DFT results

formula, space group, case, theory, monoisotopic lattice thermal conductivity [W m-1 K-1], C_V/V [MJ/(m³ K)], heat-capacity-weighted anharmonic phonon linewidth as a percentage of frequency, 100 × F_cubic/F_harmonic at classical thermal displacements
Bi4Au3Ce3, "I-43d, No. 220", T/K = 300, r²SCAN+rVV10, 1.4, 1.51, 1.7, 20